At the revPBE+D3(BJ) level, MgGeP2 (I-42d) shows a volume of the unit cell of 343.6 Å³ and a number of formula units Z of 4.
According to PBE, Hf₂Si₄VW (Pmmm) has a volume of the unit cell (8 atoms) of 125.0 Å³.
At the PBEsol level, Sc2HfN3 (P-3m1) shows a volume of the unit cell of 67.31 Å³ and a number of formula units Z of 1.
According to PET-OMAD-S (machine-learned potential), ordered SrS₀.₅Te₀.₅ (R3̄m) has a volume of the unit cell (hexagonal axes, 12 atoms) of 371.8 Å³ and a volume per atom of 30.99 Å³.